crystal & functional & remark & result \\
\hline
a-Ni-Si (34 at.% Si, balance Ni) & DFT-r2SCAN & a learned potential made the glass; this method failed its lab check & total thermal conductivity at 100 K 2.20 W/mK; total thermal conductivity at 150 K 3.15 W/mK; total thermal conductivity at 200 K 4.04 W/mK; total thermal conductivity at 250 K 4.91 W/mK; total thermal conductivity at 400 K 7.45 W/mK; total thermal conductivity at 500 K 9.11 W/mK \\
amorphous Zr67B19La14 & DFT-r2SCAN & a learned potential made the glass; this method failed its lab check & total thermal conductivity at 600 K 9.24 W/mK \\